DFT results

[r2SCAN, of the electrons alone, at long wavelengths] NbO(PO4) in P4/n: birefringence δ = 0.029, refractive index n = 1.953
[HSEsol, of the electrons alone, at long wavelengths] Zn4TeSe3 in R3m, rhombohedral: birefringence δ = 0.011, refractive index n = 2.555